| crystal | space group | method | enthalpy of formation [eV per atom] |
|---|---|---|---|
| CsLi3Ta4O12 | Im-3 | vdW-DF-cx | -2.88 |
| orthorhombic GaZn5Pt6 | Immm | r2SCAN | -0.64 |